First-principles data

Task: estimate the r2SCAN result for AgIn4F12 (I4/mmm).
Answer: reflectance at a wavelength of 450 nm 0.0 %, reflectance at a wavelength of 550 nm 1 %, reflectance at a wavelength of 633 nm 8 % and reflectance at a wavelength of 650 nm 12 %

Task: estimate the r2SCAN+U result for YWO4 (C2).
Answer: shortest W–O distance 1.81 angstrom and shortest Y–O distance 2.25 angstrom

Q: What does r2SCAN give for La3ZnAlS7 (P63) (remark: signs depend on the cell's orientation)?
A: The Pockels tensor component r33 is 0.80 pm/V, the Pockels tensor component r13 is -0.69 pm/V, the Pockels tensor component r51 is 0.33 pm/V and the Pockels tensor component r41 is -0.16 pm/V.

Task: estimate the r2SCAN+U+rVV10 result for RbHgMnBr5 (C2/c).
Answer: energy above the convex hull 59 meV atom⁻¹, ρ 4.63 g/cm3 and formation enthalpy with spin-orbit coupling -1.130 eV/atom

Q: What does r2SCAN+rVV10 with HSE06 band edges give for a F atom occupying a Se lattice site in KCu2NbSe4 (Ama2) (4b lattice site, (x, y, z) = (0.25, 0.29, 0.49), growth limit where this defect forms most easily)?
A: The defect formation energy ΔHD,q (q = +1, EF = EV) is 0.51 eV, the defect formation energy ΔHD,q (q = 0, EF = EV) is 1.82 eV and the defect formation energy ΔHD,q (q = -1, EF = EV) is 3.71 eV.

Q: What does r2SCAN give for Ni9Sn2Te (P4/mmm)?
A: The D(EF) with spin-orbit interaction is 0.63 per eV per atom.

Task: estimate the r2SCAN result for MgP2 (P43212).
Answer: rms vibrational amplitude of magnesium in the c direction at 298 K 0.109 angstrom, root mean square atomic displacement (Mg, ⊥ c, 298 K) 0.111 angstrom, rms vibrational amplitude of phosphorus in the c direction at 298 K 0.104 angstrom and root mean square atomic displacement (P, ⊥ c, 298 K) 0.101 angstrom

Task: estimate the r2SCAN result for Zr2Ir3Si5 (Ibam).
Answer: elastic constant C11 326 GPa, elastic constant C12 163 GPa, elastic constant C13 135 GPa, elastic constant C22 360 GPa, elastic constant C23 127 GPa and elastic constant C33 280 GPa